Computed values

Formula & Symmetry & Theory & Result \\
\hline
triclinic Ta$_5$Nb$_4$Sn$_2$ & P$\bar{1}$, triclinic & r2SCAN meta-GGA & density of states at the Fermi level with spin-orbit coupling 0.82 per eV per atom \\
orthorhombic Hf$_2$TiNiIr$_2$Al$_3$ & Amm2, orthorhombic & r2SCAN meta-GGA & density of states at the Fermi level with spin-orbit coupling 0.17 per eV per atom; SOC-corrected cohesive energy 5.86 eV/atom \\
trigonal TaSeS & P$\bar{3}$m1, trigonal & r2SCAN+rVV10 & density of states at the Fermi level with spin-orbit coupling 0.59 per eV per atom \\
orthorhombic Pd$_6$PtZn$_5$ & Immm, orthorhombic & r2SCAN meta-GGA & density of states at the Fermi level with spin-orbit coupling 0.29 per eV per atom \\
cubic CaCu$_4$Au & F$\bar{4}$3m, cubic & r2SCAN meta-GGA & density of states at the Fermi level with spin-orbit coupling 0.41 per eV per atom \\
Ca2AgSb2 & C2/m & r2SCAN+rVV10 & density of states at the Fermi level with spin-orbit coupling 0.09 per eV per atom \\
La4Rh2Au5 & P2/m & r2SCAN meta-GGA & density of states at the Fermi level with spin-orbit coupling 0.47 per eV per atom \\
AgAu3 & I4/mmm & r2SCAN meta-GGA & density of states at the Fermi level with spin-orbit coupling 0.26 per eV per atom \\
Ni3Pd3Pt2 & Immm & r2SCAN meta-GGA & density of states at the Fermi level with spin-orbit coupling 1.26 per eV per atom \\
anti-Th3P4-type Y$_4$Sb$_3$ & - & r2SCAN+rVV10 & density of states at the Fermi level with spin-orbit coupling 0.62 per eV per atom \\
monoclinic ZrPd$_8$Sn$_2$ & C2/m, monoclinic & r2SCAN meta-GGA & density of states at the Fermi level with spin-orbit coupling 0.42 per eV per atom \\
tetragonal TiMnCo$_2$Ir$_2$Ga$_2$ & P$\bar{4}$m2, tetragonal & r2SCAN meta-GGA & density of states at the Fermi level with spin-orbit coupling 0.22 per eV per atom \\